r2SCAN+rVV10 predicts that C5H4ClIN4O (space group P21/c) has an energy above hull of 242 meV/atom, a cohesive energy of 4.70 eV/atom, a density of 2.52 g/cm³ and a formation energy with spin-orbit coupling of -0.160 eV/atom. HSE06 predicts that a Bi vacancy defect in orthorhombic BiSbSe$_3$ (space group Pnma, orthorhombic) (remark: further charges may be stable) has a transition level above valence band (+1/-3) of 0.78 eV and a transition level below conduction band (+1/-3) of 0.56 eV. r2SCAN predicts that cubic Pt$_7$Al (space group Fm$\bar{3}$m, cubic) (cell parameters taken from Ir$_7$Al) has a phonon-limited resistivity at 300 K of 11.7 μΩ cm. r2SCAN+rVV10 predicts that NiAs-type IrSb has a density of 13.48 g/cm³, an energy above competing phases of 100 meV/atom, a cohesive energy of 5.42 eV/atom and a states at Fermi level of 0.44 per eV per atom. r2SCAN predicts that MgBe2ZnSe3S (space group Cm) has a static dielectric constant of 8.2. HSE06 predicts that Er3NiGaS7 (space group P63) (remark: 4f levels left out) has a calculated least direct gap of 2.96 eV. r2SCAN gives a-B$_{21}$Fe$_{62}$Ga$_{17}$ (remark: a learned potential made the glass) a density of 7.34 g/cm³. r2SCAN with HSE06 band edges predicts that Nd on the Ba site in tetragonal BaMgAsF (space group P4/nmm, tetragonal) (under the most favorable growth conditions for the defect) (remark: further charges may be stable) has a formation energy with Fermi level in mid gap of 0.25 eV. r2SCAN+SOC gives mobile electrons in tetragonal Ti$_2$ReB$_2$ (space group P4/mbm, tetragonal) (remark: The undoped crystal's own electrons and holes change the coefficient by 10 μV/K or more up to 10²¹ per cm³ at 300 K, up to 10²¹ at 600 K and up to 10²¹ at 900 K, and the second set's often at heavier doping and lower temperature too. Those values, of which some even have their sign reversed, hang on the overlap, and on giving electrons and holes the same relaxation time. r2SCAN can close a real gap. HSE06 gives these bands no gap) a highest power factor over relaxation time (300 K) of 0.0029 ×10¹⁰ W/(m K² s). r2SCAN+rVV10 gives monoclinic AgInTeS (space group Cc, monoclinic) an electrons per atom (filled shells, Ag 4d) of 9.9, a band centre from the valence band top (filled shells, Ag 4d) of -3.47 eV, an electrons per atom (filled shells, In 5s) of 1.0, a band centre from the valence band top (filled shells, In 5s) of -6.38 eV, an electrons per atom (filled shells, In 5p) of 1.6 and an electrons per atom (filled shells, Te 5s) of 1.7. HSEsol gives tetragonal Pt$_4$Cd$_3$Al (space group I4/mmm, tetragonal) a volume of 15.9 Å³ per atom. r2SCAN+SOC predicts that Sr2I3Br (space group C2/m) has a valence spin splitting of 0.00 meV, a valence spin splitting coefficient α of 0.00 eV Å, a conduction spin splitting of 0.00 meV and a conduction spin splitting coefficient α of 0.00 eV Å. MACE-MPA-0 (machine-learned potential) gives tetragonal YPd$_6$Si (space group P4/mmm, tetragonal) a lowest optical phonon at the zone centre (negative if imaginary) of 39.53 cm⁻¹. r2SCAN predicts that orthorhombic Ba$_3$Sn$_5$ (space group Cmcm, orthorhombic) has an elastic constant (C11) of 57.3 GPa, an elastic constant (C12) of 19.4 GPa, an elastic constant (C13) of 17.6 GPa, an elastic constant (C22) of 55.1 GPa, an elastic constant (C23) of 17.6 GPa and an elastic constant (C33) of 70.0 GPa. r2SCAN predicts that tetragonal LaZnGeO (space group P4/nmm, tetragonal) (remark: metallic, and in good metals electrons carry most of the heat) has a bulk over shear modulus of 1.92, a longitudinal sound speed of 4.26 km/s, a transverse sound speed of 2.36 km/s, a mean sound speed of 2.63 km/s, a Debye temperature of 293 K and a minimum lattice thermal conductivity of 0.70 W/(m K). r2SCAN predicts that MgPd5Si (space group P4/mmm) has an interband ε2 (3 eV) of 12 and an interband ε2 (5 eV) of 4.7. PBEsol gives the monoclinic NaO$_2$Br(010) surface (space group P2$_1$/c, monoclinic) (slab thickness = 5.7 Å) a surface ionization energy of 4.56 eV. r2SCAN with HSE06 band edges predicts that antisite As on the Si sublattice in chalcopyrite magnesium silicon arsenide has a zero phonon line (hole capture at charge 0) of 1.19 eV, a relaxation energy (hole capture at charge 0) of 0.18 eV, a mean phonon energy (hole capture at charge 0) of 29 meV, a lower bound on the Huang Rhys factor (hole capture at charge 0) of 6.0, a classical barrier to nonradiative capture (hole capture at charge 0) of 1.45 eV and an emission peak if radiative (hole capture at charge 0) of 1.01 eV. r2SCAN gives trigonal SrRu$_2$O$_6$ (space group P$\bar{3}$1m, trigonal) a highest mode slope of 3.8 cm-1/GPa, a highest mode Gruneisen parameter of 0.53, a least Gruneisen parameter of modes from 50 cm-1 of -0.3 and a bulk modulus of 92 GPa. r2SCAN with HSE06 band edges gives a native Ba interstitial in rhombohedral barium hydride nitride (Ba$_2$NH) (space group R$\bar{3}$m, rhombohedral) a unpaired electrons (charge +2) of 0.00, a unpaired electrons (charge +1) of 1 and a unpaired electrons (charge 0) of 2. r2SCAN with HSE06 band edges predicts that a Ta vacancy defect in monoclinic KTaS$_5$ (space group P2$_1$/c, monoclinic) (4e (0.04, 0.07, 0.74), under optimal growth conditions for forming this defect) (remark: further charges may be stable) has a formation energy with Fermi level at valence band top (charge +3) of 1.33 eV, a formation energy with Fermi level at valence band top (charge +2) of 1.10 eV, a formation energy with Fermi level at valence band top (charge +1) of 0.99 eV, a formation energy with Fermi level at valence band top (charge 0) of 1.63 eV and a formation energy with Fermi level at valence band top (charge -1) of 3.81 eV. r2SCAN+rVV10 predicts that monoclinic KAuHfTe$_3$ (space group P2$_1$/m, monoclinic) has an energy above hull of 0.0 meV/atom, a cohesive energy of 4.03 eV/atom, a density of 7.41 g/cm³ and a formation energy with spin-orbit coupling of -0.862 eV/atom. r2SCAN predicts that monoclinic Cs$_2$Pu$_3$O$_6$ (space group C2/m, monoclinic) has a formation energy of -2.89 eV per atom. r2SCAN gives monoclinic Ba$_8$Sr$_2$Ga (space group C2/m, monoclinic) a magnetic moment of 0.00 μB per atom.